DFT results

Cl48 Gd1 La1 Pb7 Th7 (space group P3) was studied in r2SCAN+rVV10, where its formation enthalpy equals -2.2 eV per atom.